Simulation summary

We ran MACE-MPA-0 (machine-learned potential) on MoRu2 (No. 63) and found that its cell volume (Z = 4) is 174.8 Å³. When Na2CuTiO4 (C2/m) is calculated with r2SCAN+U, the unit cell volume (Z = 2) is 170.1 Å³. When Zr3RhN (No. 63) is calculated with DFT-r2SCAN, the conventional cell volume is 337.0 Å³ and the number of formula units Z is 4. When Sr3ZnTaNbO9 (No. 156) is calculated with DFT-PBEsol, the unit cell volume (Z = 1) is 192.8 Å³.